Calculated properties

Sr2YPt4Ge3 (space group P-4m2)
functional: DFT-r2SCAN
plasma energy ħω_p: 3.63 eV
square root of the mean-square Fermi velocity: 5.17 ×10⁵ m/s
product of electrical resistivity ρ and carrier mean free path λ: 19.8 ×10⁻¹⁶ Ω m²
ω_p,min: 2.89 eV
plasma frequency along the direction where it is highest: 3.95 eV
ρ × λ (best axis): 16.4 ×10⁻¹⁶ Ω m²

Er₅Pd₂In₄ (space group Pbam)
functional: DFT-r2SCAN
plasma energy ħω_p: 2.94 eV
square root of the mean-square Fermi velocity: 3.69 ×10⁵ m/s
product of electrical resistivity ρ and carrier mean free path λ: 23.5 ×10⁻¹⁶ Ω m²
ω_p,min: 1.85 eV
plasma frequency along the direction where it is highest: 4.13 eV
ρ × λ (best axis): 13.9 ×10⁻¹⁶ Ω m²

TiCoCu (space group Cmcm)
functional: DFT-r2SCAN
plasma energy ħω_p: 3.04 eV
square root of the mean-square Fermi velocity: 4.08 ×10⁵ m/s
product of electrical resistivity ρ and carrier mean free path λ: 22.8 ×10⁻¹⁶ Ω m²
ω_p,min: 1.54 eV
plasma frequency along the direction where it is highest: 3.63 eV
ρ × λ (best axis): 16.8 ×10⁻¹⁶ Ω m²

MgTi₂Pd₃ (space group P4/mmm)
functional: DFT-r2SCAN
plasma energy ħω_p: 3.95 eV
square root of the mean-square Fermi velocity: 3.61 ×10⁵ m/s
product of electrical resistivity ρ and carrier mean free path λ: 12.4 ×10⁻¹⁶ Ω m²
ω_p,min: 3.92 eV
plasma frequency along the direction where it is highest: 4.01 eV
ρ × λ (best axis): 11.9 ×10⁻¹⁶ Ω m²

CuAgIn₂ (space group Amm2)
functional: DFT-r2SCAN
plasma energy ħω_p: 7.79 eV
square root of the mean-square Fermi velocity: 12.2 ×10⁵ m/s
product of electrical resistivity ρ and carrier mean free path λ: 10.3 ×10⁻¹⁶ Ω m²
ω_p,min: 7.26 eV
plasma frequency along the direction where it is highest: 8.21 eV
ρ × λ (best axis): 9.26 ×10⁻¹⁶ Ω m²

LuCr₂Si₂ (space group I4/mmm)
functional: DFT-r2SCAN
plasma energy ħω_p: 3.12 eV
square root of the mean-square Fermi velocity: 3.68 ×10⁵ m/s
product of electrical resistivity ρ and carrier mean free path λ: 20.5 ×10⁻¹⁶ Ω m²
ω_p,min: 2.66 eV
plasma frequency along the direction where it is highest: 3.33 eV
ρ × λ (best axis): 18.5 ×10⁻¹⁶ Ω m²

Cu₂Au (space group Pnma)
functional: DFT-r2SCAN
plasma energy ħω_p: 7.53 eV
square root of the mean-square Fermi velocity: 10.2 ×10⁵ m/s
product of electrical resistivity ρ and carrier mean free path λ: 9.37 ×10⁻¹⁶ Ω m²
ω_p,min: 6.92 eV
plasma frequency along the direction where it is highest: 8.14 eV
ρ × λ (best axis): 8.41 ×10⁻¹⁶ Ω m²

Ba2AuZn3Ge4 (space group P-4m2)
functional: DFT-r2SCAN
plasma energy ħω_p: 3.79 eV
square root of the mean-square Fermi velocity: 6.77 ×10⁵ m/s
product of electrical resistivity ρ and carrier mean free path λ: 24.6 ×10⁻¹⁶ Ω m²
ω_p,min: 3.07 eV
plasma frequency along the direction where it is highest: 4.11 eV
ρ × λ (best axis): 20.9 ×10⁻¹⁶ Ω m²

SrRhAuGa₂ (space group P4/nmm)
functional: DFT-r2SCAN
plasma energy ħω_p: 4.47 eV
square root of the mean-square Fermi velocity: 6.07 ×10⁵ m/s
product of electrical resistivity ρ and carrier mean free path λ: 15.9 ×10⁻¹⁶ Ω m²
ω_p,min: 3.91 eV
plasma frequency along the direction where it is highest: 4.73 eV
ρ × λ (best axis): 14.2 ×10⁻¹⁶ Ω m²

La₆CuAs₂ (space group P6̄2m)
functional: r²SCAN+rVV10
plasma energy ħω_p: 2.08 eV
square root of the mean-square Fermi velocity: 2.30 ×10⁵ m/s
product of electrical resistivity ρ and carrier mean free path λ: 28.4 ×10⁻¹⁶ Ω m²
ω_p,min: 2.03 eV
plasma frequency along the direction where it is highest: 2.17 eV
ρ × λ (best axis): 25.5 ×10⁻¹⁶ Ω m²

MgTiNiRh (space group F4̄3m)
functional: DFT-r2SCAN
plasma energy ħω_p: 4.48 eV
square root of the mean-square Fermi velocity: 3.86 ×10⁵ m/s
product of electrical resistivity ρ and carrier mean free path λ: 10.1 ×10⁻¹⁶ Ω m²
transport spin polarisation: 7 %

Ba₃Au₃P₂ (space group Cmcm)
functional: r²SCAN+rVV10
plasma energy ħω_p: 1.62 eV
square root of the mean-square Fermi velocity: 2.97 ×10⁵ m/s
product of electrical resistivity ρ and carrier mean free path λ: 60.4 ×10⁻¹⁶ Ω m²
ω_p,min: 0.72 eV
plasma frequency along the direction where it is highest: 2.58 eV
ρ × λ (best axis): 25.7 ×10⁻¹⁶ Ω m²

Ti₂RhIr₅ (space group Amm2)
functional: DFT-r2SCAN
plasma energy ħω_p: 4.57 eV
square root of the mean-square Fermi velocity: 4.11 ×10⁵ m/s
product of electrical resistivity ρ and carrier mean free path λ: 10.8 ×10⁻¹⁶ Ω m²
ω_p,min: 4.48 eV
plasma frequency along the direction where it is highest: 4.66 eV
ρ × λ (best axis): 10.4 ×10⁻¹⁶ Ω m²

YGaSi (space group Imma)
functional: DFT-r2SCAN
plasma energy ħω_p: 2.98 eV
square root of the mean-square Fermi velocity: 6.35 ×10⁵ m/s
product of electrical resistivity ρ and carrier mean free path λ: 37.2 ×10⁻¹⁶ Ω m²
ω_p,min: 2.68 eV
plasma frequency along the direction where it is highest: 3.36 eV
ρ × λ (best axis): 32.4 ×10⁻¹⁶ Ω m²

Pt₅InAs (space group P4/mmm)
functional: DFT-r2SCAN
plasma energy ħω_p: 3.00 eV
square root of the mean-square Fermi velocity: 6.63 ×10⁵ m/s
product of electrical resistivity ρ and carrier mean free path λ: 41.2 ×10⁻¹⁶ Ω m²
ω_p,min: 2.81 eV
plasma frequency along the direction where it is highest: 3.36 eV
ρ × λ (best axis): 31.8 ×10⁻¹⁶ Ω m²

Cr₆RhIr₅ (space group Immm)
functional: DFT-r2SCAN
plasma energy ħω_p: 4.57 eV
square root of the mean-square Fermi velocity: 2.90 ×10⁵ m/s
product of electrical resistivity ρ and carrier mean free path λ: 7.86 ×10⁻¹⁶ Ω m²
ω_p,min: 4.38 eV
plasma frequency along the direction where it is highest: 4.81 eV
ρ × λ (best axis): 7.33 ×10⁻¹⁶ Ω m²

Mg₂PdPt₃Si₄ (space group P4̄m2)
functional: DFT-r2SCAN
plasma energy ħω_p: 5.08 eV
square root of the mean-square Fermi velocity: 6.10 ×10⁵ m/s
product of electrical resistivity ρ and carrier mean free path λ: 12.2 ×10⁻¹⁶ Ω m²
ω_p,min: 4.93 eV
plasma frequency along the direction where it is highest: 5.16 eV
ρ × λ (best axis): 11.4 ×10⁻¹⁶ Ω m²

LaTiIr (space group P4/nmm)
functional: DFT-r2SCAN
plasma energy ħω_p: 4.31 eV
square root of the mean-square Fermi velocity: 3.51 ×10⁵ m/s
product of electrical resistivity ρ and carrier mean free path λ: 10.0 ×10⁻¹⁶ Ω m²
ω_p,min: 4.10 eV
plasma frequency along the direction where it is highest: 4.69 eV
ρ × λ (best axis): 8.56 ×10⁻¹⁶ Ω m²

Ba₃Ag₃Ga₈ (space group Immm)
functional: DFT-r2SCAN
plasma energy ħω_p: 3.25 eV
square root of the mean-square Fermi velocity: 4.76 ×10⁵ m/s
product of electrical resistivity ρ and carrier mean free path λ: 23.7 ×10⁻¹⁶ Ω m²
ω_p,min: 2.98 eV
plasma frequency along the direction where it is highest: 3.48 eV
ρ × λ (best axis): 19.4 ×10⁻¹⁶ Ω m²

Cu₈AlSi₂ (space group Immm)
functional: DFT-r2SCAN
plasma energy ħω_p: 6.09 eV
square root of the mean-square Fermi velocity: 8.55 ×10⁵ m/s
product of electrical resistivity ρ and carrier mean free path λ: 12.1 ×10⁻¹⁶ Ω m²
ω_p,min: 5.59 eV
plasma frequency along the direction where it is highest: 6.91 eV
ρ × λ (best axis): 9.53 ×10⁻¹⁶ Ω m²

La₃GaGe (space group Pmmn)
functional: DFT-r2SCAN
plasma energy ħω_p: 2.00 eV
square root of the mean-square Fermi velocity: 2.82 ×10⁵ m/s
product of electrical resistivity ρ and carrier mean free path λ: 37.5 ×10⁻¹⁶ Ω m²
ω_p,min: 1.29 eV
plasma frequency along the direction where it is highest: 2.40 eV
ρ × λ (best axis): 27.4 ×10⁻¹⁶ Ω m²

MgCo₂Sn₂ (space group Pmmn)
functional: DFT-r2SCAN
plasma energy ħω_p: 2.04 eV
square root of the mean-square Fermi velocity: 2.17 ×10⁵ m/s
product of electrical resistivity ρ and carrier mean free path λ: 28.5 ×10⁻¹⁶ Ω m²
ω_p,min: 1.92 eV
plasma frequency along the direction where it is highest: 2.19 eV
ρ × λ (best axis): 25.3 ×10⁻¹⁶ Ω m²

LaMg₂CuAu₄ (space group R3̄m)
functional: DFT-r2SCAN
plasma energy ħω_p: 4.91 eV
square root of the mean-square Fermi velocity: 6.61 ×10⁵ m/s
product of electrical resistivity ρ and carrier mean free path λ: 14.7 ×10⁻¹⁶ Ω m²
ω_p,min: 3.60 eV
plasma frequency along the direction where it is highest: 5.45 eV
ρ × λ (best axis): 12.4 ×10⁻¹⁶ Ω m²

MgNi₄Zn₈ (space group I4/mmm)
functional: DFT-r2SCAN
plasma energy ħω_p: 6.31 eV
square root of the mean-square Fermi velocity: 7.36 ×10⁵ m/s
product of electrical resistivity ρ and carrier mean free path λ: 9.44 ×10⁻¹⁶ Ω m²
ω_p,min: 4.77 eV
plasma frequency along the direction where it is highest: 6.95 eV
ρ × λ (best axis): 7.79 ×10⁻¹⁶ Ω m²

Pt3Au2 (space group R-3m)
functional: DFT-r2SCAN
plasma energy ħω_p: 6.77 eV
square root of the mean-square Fermi velocity: 5.10 ×10⁵ m/s
product of electrical resistivity ρ and carrier mean free path λ: 6.64 ×10⁻¹⁶ Ω m²
ω_p,min: 5.84 eV
plasma frequency along the direction where it is highest: 7.19 eV
ρ × λ (best axis): 5.68 ×10⁻¹⁶ Ω m²

La₄Rh₂Au₅ (space group P2/m)
functional: DFT-r2SCAN
plasma energy ħω_p: 2.79 eV
square root of the mean-square Fermi velocity: 4.11 ×10⁵ m/s
product of electrical resistivity ρ and carrier mean free path λ: 28.3 ×10⁻¹⁶ Ω m²
ω_p,min: 2.23 eV
plasma frequency along the direction where it is highest: 3.43 eV
ρ × λ (best axis): 21.2 ×10⁻¹⁶ Ω m²

Mg₂PtAl₆ (space group P3̄m1)
functional: DFT-r2SCAN
plasma energy ħω_p: 5.31 eV
square root of the mean-square Fermi velocity: 7.50 ×10⁵ m/s
product of electrical resistivity ρ and carrier mean free path λ: 14.0 ×10⁻¹⁶ Ω m²
ω_p,min: 4.42 eV
plasma frequency along the direction where it is highest: 5.71 eV
ρ × λ (best axis): 12.4 ×10⁻¹⁶ Ω m²

Sc3NbCo8 (space group R3m)
functional: DFT-r2SCAN
plasma energy ħω_p: 2.69 eV
square root of the mean-square Fermi velocity: 1.97 ×10⁵ m/s
product of electrical resistivity ρ and carrier mean free path λ: 15.3 ×10⁻¹⁶ Ω m²
ω_p,min: 2.44 eV
plasma frequency along the direction where it is highest: 2.81 eV
ρ × λ (best axis): 14.3 ×10⁻¹⁶ Ω m²

Au₆ZnBi (space group P4/mmm)
functional: DFT-r2SCAN
plasma energy ħω_p: 5.82 eV
square root of the mean-square Fermi velocity: 8.12 ×10⁵ m/s
product of electrical resistivity ρ and carrier mean free path λ: 12.6 ×10⁻¹⁶ Ω m²
ω_p,min: 5.12 eV
plasma frequency along the direction where it is highest: 6.14 eV
ρ × λ (best axis): 11.6 ×10⁻¹⁶ Ω m²

La₂Pd₃Ge₄Si (space group P4̄m2)
functional: DFT-r2SCAN
plasma energy ħω_p: 3.92 eV
square root of the mean-square Fermi velocity: 5.43 ×10⁵ m/s
product of electrical resistivity ρ and carrier mean free path λ: 18.7 ×10⁻¹⁶ Ω m²
ω_p,min: 2.52 eV
plasma frequency along the direction where it is highest: 4.45 eV
ρ × λ (best axis): 15.1 ×10⁻¹⁶ Ω m²

Ba6Ge2ON (space group P21/c)
functional: r²SCAN+rVV10
plasma energy ħω_p: 1.90 eV
square root of the mean-square Fermi velocity: 2.37 ×10⁵ m/s
product of electrical resistivity ρ and carrier mean free path λ: 34.9 ×10⁻¹⁶ Ω m²
ω_p,min: 1.80 eV
plasma frequency along the direction where it is highest: 2.02 eV
ρ × λ (best axis): 31.2 ×10⁻¹⁶ Ω m²

CoIrZnGa (space group F-43m)
functional: DFT-r2SCAN
plasma energy ħω_p: 5.17 eV
square root of the mean-square Fermi velocity: 7.70 ×10⁵ m/s
product of electrical resistivity ρ and carrier mean free path λ: 14.4 ×10⁻¹⁶ Ω m²